Calculated properties

Compound  Symmetry  Functional  Result
1T-CrSe2  -  r2SCAN+rVV10  EFG tensor eigenvalue V_zz for Cr -1.03 ×10²¹ V/m²; quadrupole asymmetry parameter for chromium 0.00; absolute value of the nuclear quadrupole coupling constant of chromium 3.74 MHz; highest-frequency Cr NQR line 1.87 MHz; EFG tensor eigenvalue V_zz for Se -3.29 ×10²¹ V/m²; quadrupole asymmetry parameter for selenium 0.00
Na5CoO2Te  P4/mmm, No. 123  r²SCAN  EFG tensor eigenvalue V_zz for Co 6.07 ×10²¹ V/m²; quadrupole asymmetry parameter for cobalt 0.00; absolute value of the nuclear quadrupole coupling constant of cobalt 61.7 MHz; highest-frequency Co NQR line 13.2 MHz; EFG tensor eigenvalue V_zz for O 0.149 ×10²¹ V/m²; quadrupole asymmetry parameter for oxygen 0.00
RbPb2Co2F11  Imm2  r2SCAN+U  EFG tensor eigenvalue V_zz for Co 22.5 ×10²¹ V/m²; quadrupole asymmetry parameter for cobalt 0.18; absolute value of the nuclear quadrupole coupling constant of cobalt 228 MHz; highest-frequency Co NQR line 48.7 MHz
FrZnVF6  Imma, No. 74  r2SCAN+U  EFG tensor eigenvalue V_zz for Fr 1.32 ×10²¹ V/m²; quadrupole asymmetry parameter for francium 0.62; EFG tensor eigenvalue V_zz for Zn -3.87 ×10²¹ V/m²; quadrupole asymmetry parameter for zinc 0.15; absolute value of the nuclear quadrupole coupling constant of zinc 11.4 MHz; highest-frequency Zn NQR line 3.41 MHz
Cd2AlTaO6  P2_1/c, No. 14  r²SCAN  EFG tensor eigenvalue V_zz for Cd -5.93 ×10²¹ V/m²; quadrupole asymmetry parameter for cadmium 0.35; EFG tensor eigenvalue V_zz for Al 0.22 ×10²¹ V/m²; quadrupole asymmetry parameter for aluminum 0.31; absolute value of the nuclear quadrupole coupling constant of aluminum 0.795 MHz; highest-frequency Al NQR line 0.234 MHz
CaGaSn  P3m1, No. 156  r²SCAN  EFG tensor eigenvalue V_zz for Ca 0.89 ×10²¹ V/m²; quadrupole asymmetry parameter for calcium 0.00; absolute value of the nuclear quadrupole coupling constant of calcium 0.876 MHz; highest-frequency Ca NQR line 0.188 MHz; EFG tensor eigenvalue V_zz for Ga 3.80 ×10²¹ V/m²; quadrupole asymmetry parameter for gallium 0.00
tetragonal BaPbO3  -  r²SCAN  EFG tensor eigenvalue V_zz for Ba -8.03 ×10²¹ V/m²; quadrupole asymmetry parameter for barium 0.00; absolute value of the nuclear quadrupole coupling constant of barium 45.8 MHz; highest-frequency Ba NQR line 22.9 MHz; EFG tensor eigenvalue V_zz for Pb 1.87 ×10²¹ V/m²; quadrupole asymmetry parameter for lead 0.00
Fe2CoAl8  C2/m  r²SCAN  EFG tensor eigenvalue V_zz for Fe 3.78 ×10²¹ V/m²; quadrupole asymmetry parameter for iron 0.44; EFG tensor eigenvalue V_zz for Co 4.94 ×10²¹ V/m²; quadrupole asymmetry parameter for cobalt 0.55; absolute value of the nuclear quadrupole coupling constant of cobalt 50.2 MHz; highest-frequency Co NQR line 10.4 MHz
MoIr2Zn2  Cmmm, No. 65  r²SCAN  EFG tensor eigenvalue V_zz for Zn -1.27 ×10²¹ V/m²; quadrupole asymmetry parameter for zinc 0.45
Nb2V2GeSi  P4mm  r²SCAN  EFG tensor eigenvalue V_zz for V 1.46 ×10²¹ V/m²; quadrupole asymmetry parameter for vanadium 0.37; absolute value of the nuclear quadrupole coupling constant of vanadium 1.83 MHz; highest-frequency V NQR line 0.387 MHz; EFG tensor eigenvalue V_zz for Ge -1.63 ×10²¹ V/m²; quadrupole asymmetry parameter for germanium 0.00
C5H11N  P2_1/c, No. 14  r2SCAN+rVV10  EFG tensor eigenvalue V_zz for N -9.54 ×10²¹ V/m²; quadrupole asymmetry parameter for nitrogen 0.32; absolute value of the nuclear quadrupole coupling constant of nitrogen 4.72 MHz; highest-frequency N NQR line 3.91 MHz
KInZrBr6  P-31c, No. 163  r2SCAN+rVV10  EFG tensor eigenvalue V_zz for K 0.62 ×10²¹ V/m²; quadrupole asymmetry parameter for potassium 0.00; absolute value of the nuclear quadrupole coupling constant of potassium 0.899 MHz; highest-frequency K NQR line 0.449 MHz; EFG tensor eigenvalue V_zz for In 2.19 ×10²¹ V/m²; quadrupole asymmetry parameter for indium 0.00
BaCo2Ga2  Fddd  r²SCAN  EFG tensor eigenvalue V_zz for Ba 9.69 ×10²¹ V/m²; quadrupole asymmetry parameter for barium 0.59; absolute value of the nuclear quadrupole coupling constant of barium 55.3 MHz; highest-frequency Ba NQR line 29.2 MHz; EFG tensor eigenvalue V_zz for Co -3.32 ×10²¹ V/m²; quadrupole asymmetry parameter for cobalt 0.80
Mn6FeIr  P4/mmm, No. 123  r²SCAN  EFG tensor eigenvalue V_zz for Fe -7.43 ×10²¹ V/m²; quadrupole asymmetry parameter for iron 0.09
HfSnSe3  Pnma  r2SCAN+rVV10  EFG tensor eigenvalue V_zz for Hf -4.75 ×10²¹ V/m²; quadrupole asymmetry parameter for hafnium 0.16; absolute value of the nuclear quadrupole coupling constant of hafnium 387 MHz; highest-frequency Hf NQR line 82.8 MHz; EFG tensor eigenvalue V_zz for Sn -10.7 ×10²¹ V/m²; quadrupole asymmetry parameter for tin 0.53
NbNiRhCu  I-4m2  r²SCAN  EFG tensor eigenvalue V_zz for Nb -1.27 ×10²¹ V/m²; quadrupole asymmetry parameter for niobium 0.00; absolute value of the nuclear quadrupole coupling constant of niobium 9.84 MHz; highest-frequency Nb NQR line 1.64 MHz; EFG tensor eigenvalue V_zz for Ni 0.60 ×10²¹ V/m²; quadrupole asymmetry parameter for nickel 0.00
Sr2MnSn2O8  C2/m, No. 12  r2SCAN+U  EFG tensor eigenvalue V_zz for Sr -6.69 ×10²¹ V/m²; quadrupole asymmetry parameter for strontium 0.04; absolute value of the nuclear quadrupole coupling constant of strontium 49.3 MHz; highest-frequency Sr NQR line 8.22 MHz; EFG tensor eigenvalue V_zz for Mn 2.61 ×10²¹ V/m²; quadrupole asymmetry parameter for manganese 0.41
SrLaRhO4  I4mm  r²SCAN  EFG tensor eigenvalue V_zz for Sr -5.02 ×10²¹ V/m²; quadrupole asymmetry parameter for strontium 0.00; absolute value of the nuclear quadrupole coupling constant of strontium 37.0 MHz; highest-frequency Sr NQR line 6.17 MHz; EFG tensor eigenvalue V_zz for La -11.4 ×10²¹ V/m²; quadrupole asymmetry parameter for lanthanum 0.00
Mn4Al13Si4  F-43m, No. 216  r²SCAN  EFG tensor eigenvalue V_zz for Mn -1.60 ×10²¹ V/m²; quadrupole asymmetry parameter for manganese 0.36; absolute value of the nuclear quadrupole coupling constant of manganese 12.8 MHz; highest-frequency Mn NQR line 3.75 MHz; EFG tensor eigenvalue V_zz for Si -6.01 ×10²¹ V/m²; quadrupole asymmetry parameter for silicon 0.06
MnNi6Ge  P4/mmm, No. 123  r²SCAN  EFG tensor eigenvalue V_zz for Mn -0.57 ×10²¹ V/m²; quadrupole asymmetry parameter for manganese 0.00; absolute value of the nuclear quadrupole coupling constant of manganese 4.52 MHz; highest-frequency Mn NQR line 1.36 MHz; EFG tensor eigenvalue V_zz for Ge -0.81 ×10²¹ V/m²; quadrupole asymmetry parameter for germanium 0.00
Cs2LiCrS4  Fddd, No. 70  r2SCAN+rVV10  EFG tensor eigenvalue V_zz for S 3.69 ×10²¹ V/m²; quadrupole asymmetry parameter for sulfur 0.81; absolute value of the nuclear quadrupole coupling constant of sulfur 6.20 MHz; highest-frequency S NQR line 3.42 MHz
MnSbO2(PO4)  Pbcn, No. 60  r2SCAN+U  EFG tensor eigenvalue V_zz for Mn -5.12 ×10²¹ V/m²; quadrupole asymmetry parameter for manganese 0.28; absolute value of the nuclear quadrupole coupling constant of manganese 40.9 MHz; highest-frequency Mn NQR line 12.1 MHz; EFG tensor eigenvalue V_zz for Sb -10.6 ×10²¹ V/m²; quadrupole asymmetry parameter for antimony 0.86
Sr4La2MgRu2O12  P4/nmm, No. 129  r²SCAN  EFG tensor eigenvalue V_zz for Mg 3.15 ×10²¹ V/m²; quadrupole asymmetry parameter for magnesium 0.00; absolute value of the nuclear quadrupole coupling constant of magnesium 15.2 MHz; highest-frequency Mg NQR line 4.55 MHz
Sc2MnCo3  P6_3/mmc, No. 194  r²SCAN  EFG tensor eigenvalue V_zz for Sc 0.49 ×10²¹ V/m²; quadrupole asymmetry parameter for scandium 0.00; absolute value of the nuclear quadrupole coupling constant of scandium 2.63 MHz; highest-frequency Sc NQR line 0.563 MHz; EFG tensor eigenvalue V_zz for Mn -5.60 ×10²¹ V/m²; quadrupole asymmetry parameter for manganese 0.00